HSE06 run on trigonal CaSnTeO6 in P312 finished: volume of the unit cell = 121.2 Å³, number of atoms in the cell = 9
r2SCAN run on rhombohedral Ti8O13 in R-3 finished: conventional cell volume (hexagonal axes, 63 atoms) = 722.0 Å³, volume per atom = 11.46 Å³
PET-OMat-S (machine-learned potential) run on Ag2Cu3PdSn2 in Pm finished: cell volume = 132.2 Å³, number of atoms in the cell = 8
vdW-DF3-opt1 run on tetragonal VPt in P4/mmm finished: unit-cell volume = 27.76 Å³, number of atoms in the cell = 2
PBE run on LiSi2BO6 in I-42d finished: unit cell volume = 434.0 Å³, number of formula units Z = 4
PBE run on Be2PO2F5 in P1 finished: unit-cell volume = 462.0 Å³, number of atoms in the cell = 20, volume per atom = 23.10 Å³
PBEsol run on tetragonal ZnAgCu in I4mm finished: cell volume = 82.95 Å³, number of atoms in the cell = 6
PET-OMAD-S (machine-learned potential) run on monoclinic TaNb3P2N2 in Cm finished: unit cell volume = 212.6 Å³, number of formula units Z = 2
AM05 run on B1 LiH finished: cell volume = 65.06 Å³, number of atoms in the cell = 8, volume per atom = 8.132 Å³
TM run on cubic Nb3Ni in Pm-3n finished: conventional cell volume = 128.8 Å³, number of atoms in the cell = 8, volume per atom = 16.10 Å³
r2SCAN-L run on monoclinic AgPO3 in C2/m finished: conventional cell volume (Z = 4) = 221.5 Å³
r2SCAN run on ZnSe in P63/mmc finished: unit-cell volume = 75.85 Å³, number of atoms in the cell = 4
PBE run on GeSb2Se4 in I-4m2 finished: unit-cell volume = 372.4 Å³, number of formula units Z = 2
PBE+D3(BJ) run on trigonal ReMoS2Se2 in P3m1 finished: volume of the conventional unit cell (Z = 1) = 108.5 Å³, volume per atom = 18.08 Å³
PBEsol run on SnAsO4 in I-4m2 finished: cell volume (12 atoms) = 155.7 Å³
r2SCAN+rVV10 run on orthorhombic LaVP2 in Cmm2 finished: unit cell volume = 3301 Å³, number of formula units Z = 40
PET-MAD-S 1.6 (machine-learned potential) run on rhombohedral BaHfSiCl in R3m finished: conventional cell volume (hexagonal axes) = 319.6 Å³, number of atoms in the cell = 12
PET-MAD-S 1.6+D3(BJ) (machine-learned potential) run on orthorhombic BeZn3SeS3 in Pmm2 finished: cell volume (Z = 1) = 148.9 Å³
HSE06 run on triclinic Cs3RbPb2Si2 in P1 finished: volume of the unit cell = 2868 Å³, number of formula units Z = 8, volume per atom = 44.81 Å³
PBE run on monoclinic Si6Ge5Sn in Cm finished: volume of the conventional unit cell = 550.9 Å³, number of atoms in the cell = 24
PET-OMat-S (machine-learned potential) run on LaAuZnAs2 in P3m1 finished: cell volume (5 atoms) = 116.2 Å³
HSE06 run on cubic CuGaAl in F-43m finished: cell volume V (12 atoms) = 190.8 Å³
optB88-vdW run on tetragonal Bi2OS2 in P4/nmm finished: unit cell volume = 223.2 Å³, number of formula units Z = 2, volume per atom = 22.32 Å³
PBEsol run on In2Ga2AlSb5 in C2221 finished: unit cell volume = 1241 Å³, number of formula units Z = 4
r2SCAN+rVV10 run on monoclinic TbDyCl3 in C2/m finished: volume of the unit cell (20 atoms) = 508.4 Å³
rVV10 run on triclinic Si2Sb2TeSe5 in P1 finished: volume of the conventional unit cell = 282.9 Å³, number of formula units Z = 1, volume per atom = 28.29 Å³
HSE06 run on monoclinic SrNa2SiS3Se in Cm finished: unit cell volume (16 atoms) = 374.2 Å³, volume per atom = 23.39 Å³
r2SCAN run on orthorhombic VTaS4 in P21212 finished: unit cell volume (Z = 2) = 219.0 Å³
PBEsol run on V5Cr in Cmmm finished: unit cell volume (12 atoms) = 151.1 Å³
r2SCAN run on chalcopyrite-type AgFeS2 finished: cell volume (16 atoms) = 332.3 Å³, volume per atom = 20.77 Å³
HSE06 run on tetragonal LaFe2C2 in I4/mmm finished: cell volume V = 121.7 Å³, number of atoms in the cell = 10, volume per atom = 12.17 Å³
PBEsol run on Sr3As4 in Fdd2 finished: volume of the unit cell = 1555 Å³, number of atoms in the cell = 56